Simulation summary

* Ta4AuSiC2 (space group P-6m2): r2SCAN electric field gradient Vzz at Si -4.19 ×10²¹ V/m², η of the EFG at Si 0.00
* rhombohedral CaSnO3 (space group R-3, No. 148), antimony substituting for tin (Sb_Sn), in the growth limit that most favours this defect: r2SCAN with HSE06 band edges defect formation energy at the valence band maximum (q = +1) -3.20 eV, defect formation energy at the valence band maximum (q = -1) 5.49 eV
* rhombohedral Ag2Cu3 (space group R-3m, No. 166): HSE06 electronic DOS in a window of about ±0.2 eV centered on the Fermi energy 0.210 states/eV per atom
* hexagonal Ba2Sr3As3 (space group P63/mcm, No. 193): r2SCAN+rVV10 minimum Sr–As interatomic distance 3.12 Å, minimum Ba–As interatomic distance 3.41 Å
* tetragonal SrZrO2S (space group P4mm, No. 99): r2SCAN mean atomic volume 18 Å^3/atom
* monoclinic CeVO4F (space group C2/m, No. 12): r2SCAN minimum V–O interatomic distance 1.68 Å, minimum Ce–O interatomic distance 2.24 Å, minimum Ce–F interatomic distance 2.26 Å
* Ga4AsP3 (space group P-43m): r2SCAN mean atomic volume 21 Å^3/atom
* monoclinic Tl2Y2TiS6 (space group C2/m, No. 12): r2SCAN+rVV10 heat of formation -1.6 eV per atom
* wurtzite BeSe: r2SCAN heat of formation -0.9 eV per atom
* rhombohedral Pd4AsN7 (space group R3, No. 146): PBEsol+DMFT highest long-lived on-site d-electron moment in the paramagnetic (PM) phase 0.012 μB, max. instantaneous d moment 0.865 μB
* tetragonal EuGa4 (space group I4/mmm, No. 139): r2SCAN logarithmic volume derivative of the magnetic moment 0.00, inverse volume compressibility 61.9 GPa
* tetragonal Ba2Ag6As5 (space group I4/mmm, No. 139): r2SCAN heat of formation -0.4 eV per atom